Simulation summary

Crystal & Symmetry & Case & Theory & Remark & Result \\
\hline
monoclinic Sr$_{2}$CaReO$_{6}$ (10$\bar{1}$) surface & P2$_{1}$/c & terminated by O over O and O & DFT (r2SCAN) & - & local magnetic moment of the topmost Re atoms 0.33 μ_B \\
Rb4U3SnO12 & Im-3m & - & DFT (r2SCAN) & - & ⟨q$_{Bader}$⟩(Rb) 0.86 e; ⟨q$_{Bader}$⟩(U) 2.96 e; ⟨q$_{Bader}$⟩(Sn) 1.57 e; ⟨q$_{Bader}$⟩(O) -1.16 e \\
Ba2GeO4 & P21/c & F on O's site, site 4e at 0.3 0.51 0.07 & r2SCAN with HSE06 band edges & - & 0–0 transition energy for hole capture starting from charge state -1 3.43 eV; E$_{rel}$ (h⁺ capture at q = -1) 1.52 eV; peak emission energy E$_{em}$ for hole capture at charge -1 (if radiative) 1.91 eV; PL band width W(300 K) for hole capture by the -1 state 0.73 eV \\
orthorhombic Hf$_{2}$NbSn & Cmcm & - & DFT (r2SCAN) & - & ρ 11.50 g/cm³; average nearest-neighbor distance 2.921 Å; lattice constant a 6.525 Å; lattice parameter b 10.13 Å; unit-cell edge length c 4.964 Å; mean distance between the tin site and the 12 closest atoms 3.097 Å \\
pyrite-type MnTe2 & Pa-3 & - & revTPSS & in its own antiferromagnetic order & magnetization M 0.00 μB per atom \\
AgCl(100) [Fm$\bar{3}$m]/LaAlO$_{3}$(100) [Pm$\bar{3}$m] stack & - & - & r2SCAN+rVV10 with HSE06 band edges & - & hole barrier from AgCl into LaAlO$_{3}$ 1.11 eV; electron barrier from LaAlO$_{3}$ into AgCl -1.40 eV \\
tetragonal niobium dioxide & I4$_{1}$/amd & - & DFT (r2SCAN) & - & magnetization M 0.00 μB per atom \\
amorphous SiO2/largely crystalline HfO2 with an oxide layer of 50% Lu and 50% Mo & - & - & DFT (r2SCAN) & a learned potential made the glass & shift in threshold voltage -0.122 V; increase in stack thickness 3.494 Å; formation energy per cation from the crystalline oxide -0.100 eV \\
monoclinic YPt$_{3}$Si$_{2}$ & C2/m & - & DFT (r2SCAN) & - & plasma frequency ω$_{p}$ 2.72 eV; Fermi-surface rms average of v$_{F}$ 3.13 ×10⁵ m/s; ρ·λ 23.6 ×10⁻¹⁶ Ω m²; lowest plasma frequency ω$_{p}$ 1.98 eV; maximum plasma energy ħω_p 3.10 eV; resistivity scaling figure of merit ρλ for the best axis 19.1 ×10⁻¹⁶ Ω m² \\
NaBiTe2 & R3m & - & DFT (r2SCAN) & - & reciprocal of the direction-averaged inverse hole effective mass 0.630 m_0 \\
tetragonal Tl$_{2}$AgPdF$_{6}$ & I4/m & - & DFT (r2SCAN) & - & density of electronic states at ε$_{F}$ 0.13 per eV per atom \\
K3WS4 & Pnma & - & r2SCAN+rVV10 & - & V$_{zz}$ at the W nucleus -15.3 ×10²¹ V/m²; EFG asymmetry parameter η at the W site 0.18 \\